Calculated properties

* PdPt3Cu2 (#164): DFT-r2SCAN saturation magnetization 0.074 T, spin polarisation P(EF) -23 %
* KCeMgBr6 (#163): r2SCAN+U saturation magnetization 0.036 T